Simulation summary

Crystal; Space group; Theory; Result
Al15Fe9O32; C2, no. 5; r2SCAN+U; "elastic constant (C11) 347 GPa; elastic constant (C12) 148 GPa; elastic constant (C13) 125 GPa; elastic constant (C22) 339 GPa; elastic constant (C23) 120 GPa; elastic constant (C33) 363 GPa"
Cr3Mn3O8; C2/m, no. 12; r2SCAN+U; "elastic constant (C44) 44.1 GPa; elastic constant (C55) 57.9 GPa; elastic constant (C66) 66.8 GPa; elastic constant (C15) -17.0 GPa; elastic constant (C25) 20.3 GPa; elastic constant (C35) -4.4 GPa"
Fe4LaSb12; Im-3, no. 204; r2SCAN meta-GGA; "elastic constant (C11) 182 GPa; elastic constant (C12) 17.5 GPa; elastic constant (C44) 52.3 GPa"
Ba2GeSi3O10; P2_1, no. 4; r2SCAN meta-GGA; "elastic constant (C44) 34.3 GPa; elastic constant (C55) 33.1 GPa; elastic constant (C66) 30.1 GPa; elastic constant (C15) -0.4 GPa; elastic constant (C25) -0.4 GPa; elastic constant (C35) -2.0 GPa"
MoTiAs2; Pmc2_1, no. 26; r2SCAN meta-GGA; "elastic constant (C11) 191 GPa; elastic constant (C12) 105 GPa; elastic constant (C13) 85.4 GPa; elastic constant (C22) 263 GPa; elastic constant (C23) 127 GPa; elastic constant (C33) 227 GPa"
C6H6ClCuNO3; P-1, no. 2; r2SCAN+rVV10; "elastic constant (C45) 7.5 GPa; elastic constant (C46) -9.6 GPa; elastic constant (C56) -1.0 GPa"
InAgBa3; Cmcm, no. 63; r2SCAN+rVV10; "elastic constant (C44) 9.7 GPa; elastic constant (C55) 7.2 GPa; elastic constant (C66) 9.1 GPa"
Sr2Pd6Sn; C2/m; r2SCAN meta-GGA; "elastic constant (C44) 25.2 GPa; elastic constant (C55) 42.0 GPa; elastic constant (C66) 36.7 GPa; elastic constant (C15) 5.5 GPa; elastic constant (C25) -4.8 GPa; elastic constant (C35) 4.8 GPa"
GaCuPt; C2/m, no. 12; r2SCAN meta-GGA; "elastic constant (C11) 220 GPa; elastic constant (C12) 134 GPa; elastic constant (C13) 126 GPa; elastic constant (C22) 206 GPa; elastic constant (C23) 147 GPa; elastic constant (C33) 230 GPa"
Sn7Ru2La3; Cmmm, no. 65; r2SCAN meta-GGA; "elastic constant (C11) 130 GPa; elastic constant (C12) 61.1 GPa; elastic constant (C13) 48.8 GPa; elastic constant (C22) 142 GPa; elastic constant (C23) 52.6 GPa; elastic constant (C33) 123 GPa"
La4AsTe2Se; P2/m, no. 10; r2SCAN+rVV10; "elastic constant (C44) 54.6 GPa; elastic constant (C55) 54.4 GPa; elastic constant (C66) 37.8 GPa; elastic constant (C15) -25.1 GPa; elastic constant (C25) 24.8 GPa; elastic constant (C35) -0.3 GPa"
FeNi2S4; Fd-3m, no. 227; r2SCAN meta-GGA; "elastic constant (C11) 131 GPa; elastic constant (C12) 67.7 GPa; elastic constant (C44) 42.4 GPa"
C10H8N2S; P-1, no. 2; r2SCAN+rVV10; "elastic constant (C24) -1.9 GPa; elastic constant (C25) -1.8 GPa; elastic constant (C26) 1.1 GPa; elastic constant (C34) -2.6 GPa; elastic constant (C35) 3.1 GPa; elastic constant (C36) 0.4 GPa"
VNa2OF4; C2/c, no. 15; r2SCAN+U; "elastic constant (C11) 90.4 GPa; elastic constant (C12) 20.2 GPa; elastic constant (C13) 39.7 GPa; elastic constant (C22) 66.1 GPa; elastic constant (C23) 26.6 GPa; elastic constant (C33) 91.0 GPa"
Ti2CrAl2CuS8; Cm, no. 8; r2SCAN meta-GGA; "elastic constant (C11) 158 GPa; elastic constant (C12) 62.0 GPa; elastic constant (C13) 60.7 GPa; elastic constant (C22) 159 GPa; elastic constant (C23) 59.2 GPa; elastic constant (C33) 182 GPa"
In3Se4; P-43m, no. 215; r2SCAN+rVV10; "elastic constant (C11) 32.2 GPa; elastic constant (C12) 28.7 GPa; elastic constant (C44) 4.6 GPa"
SnAg2F6; P2_1/c, no. 14; r2SCAN meta-GGA; "elastic constant (C44) 8.0 GPa; elastic constant (C55) 7.9 GPa; elastic constant (C66) 6.7 GPa; elastic constant (C15) 4.8 GPa; elastic constant (C25) 3.4 GPa; elastic constant (C35) 2.2 GPa"
Ga4InCuSe8; P-42m, no. 111; r2SCAN+rVV10; "elastic constant (C11) 71.0 GPa; elastic constant (C12) 47.1 GPa; elastic constant (C13) 32.0 GPa; elastic constant (C33) 64.7 GPa; elastic constant (C44) 30.8 GPa; elastic constant (C66) 46.8 GPa"
cristobalite-type boron phosphate; I-4, no. 82; r2SCAN meta-GGA; elastic constant (C16) 0.1 GPa
Sc4Se5S; C2/m, no. 12; r2SCAN meta-GGA; elastic constant (C46) -5.4 GPa
Y2Mo2C3; C2/m; r2SCAN meta-GGA; "elastic constant (C11) 289 GPa; elastic constant (C12) 102 GPa; elastic constant (C13) 121 GPa; elastic constant (C22) 286 GPa; elastic constant (C23) 63.4 GPa; elastic constant (C33) 365 GPa"
Nb2TaC2; R-3m, no. 166; r2SCAN meta-GGA; "elastic constant (C11) 498 GPa; elastic constant (C12) 119 GPa; elastic constant (C13) 170 GPa; elastic constant (C33) 464 GPa; elastic constant (C44) 123 GPa; elastic constant (C14) -37.3 GPa"
MgCa2Li4Si2N6; C2/m, no. 12; r2SCAN meta-GGA; "elastic constant (C11) 188 GPa; elastic constant (C12) 41.5 GPa; elastic constant (C13) 64.1 GPa; elastic constant (C22) 254 GPa; elastic constant (C23) 67.7 GPa; elastic constant (C33) 237 GPa"
Bi2Y4AsSe; P2/m, no. 10; r2SCAN+rVV10; "elastic constant (C11) 126 GPa; elastic constant (C12) 35.2 GPa; elastic constant (C13) 50.4 GPa; elastic constant (C22) 127 GPa; elastic constant (C23) 51.1 GPa; elastic constant (C33) 114 GPa"